Computed values

r²SCAN+rVV10 predicts that C₄H₃KO₄ (Pbcm) has a formation energy from the elements of -0.92 eV per atom.
r²SCAN gives AgKTe (P6̄2m) a formation energy from the elements of -0.69 eV per atom.